Crystal	Symmetry	System	Method	Remark	Specific surface energy [J/m^2]
orthorhombic lanthanum iodide	Cmcm	(0 1 0) surface plane	r2SCAN+rVV10	-	0.12
CaYPt4Si4	P4mm	(113) surface	DFT (r2SCAN)	-	1.30
hexagonal AlBiMg₁₄	P6̄m2	(101̄1) surface plane	DFT (LDA)	-	0.68
orthorhombic AsCl₄Cs₁₀NbS₈	Imm2	(1 0 0) surface plane	DFT (r2SCAN)	-	0.23
tetragonal P₂Rh₃	P4̄m2	(1 1 1) surface plane, outermost layer P, subsurface Rh	DFT (r2SCAN)	-	1.44
chalcopyrite magnesium germanium arsenide	-	(1 0 3) surface plane	DFT (r2SCAN)	-	0.75
orthorhombic Cu₂HgS₂Se₂Si	Fmm2	(1 1 0) surface plane, 11.1 Å film	r2SCAN+SOC	doubtful: it includes the strain energy of another functional's geometry	0.55
Sn2Sb2Se5	P-3m1	(0001) surface	r2SCAN+rVV10	-	0.16
PbCrO4	Pnma	(011) surface, no spin	r2SCAN+rVV10	-	0.42
orthorhombic Mg₂S₂SeZn	Cmc2₁	(1 1 0) surface plane, outermost layer MgZnSeS, subsurface Mg₂S₂	DFT (r2SCAN)	-	0.50
SrCu3Si2	P6/mmm	(20-21) surface	DFT (r2SCAN)	-	0.81
tetragonal BaGa₆Pd	P4/mmm	(2 1 1) surface plane	r2SCAN+rVV10	-	1.10
Zr2Pd2Au	Cmcm	(100) surface, ending in Pd over Zr	DFT (r2SCAN)	-	1.85
orthorhombic PPdSc	Pnma	(0 0 1) surface plane, 3.7 Å film	hybrid DFT (HSE06)	doubtful: it includes the strain energy of another functional's geometry	1.63
tetragonal PbTiO3	P4mm	(001) surface	DFT (r2SCAN)	-	0.68
rhombohedral Ag₁₆BiO₄₈Ta₁₅	R3̄	(112̄0) surface plane	DFT (r2SCAN)	may be polar	1.16
orthorhombic EuNi₂P₄	Fddd	(1 1 1) surface plane, outermost layer Eu, subsurface 2 P	DFT (r2SCAN)	-	0.95
LaRhC2	P41	(100) surface, ending in La2C over Rh2C3	DFT (r2SCAN)	-	1.69
VGa2Al8	P-1	(001) surface, 13.9 Å film	DFT (r2SCAN)	doubtful: it includes the strain energy of another functional's geometry	0.97
orthorhombic AgAuPdZr	Pmn2₁	(0 0 1) surface plane	DFT (r2SCAN)	-	1.47
Mg3La2Pd2	C2/m	(100) surface, 9.6 Å film	hybrid DFT (HSE06)	doubtful: it includes the strain energy of another functional's geometry	1.00
rhombohedral Al₂Li₂Sn₂Sr	R3̄m	(112̄6) surface plane	DFT (r2SCAN)	-	0.73
CeRh3B	Pm-3m	(110) surface	r2SCAN+rVV10	-	2.23
HfTiB4	P6/mmm	(0001) surface	DFT (r2SCAN)	-	4.13